1. tetragonal MnFeCo6 in #123: PET-OMat-S (machine-learned potential) volume of the conventional unit cell (8 atoms) 87.70 Å³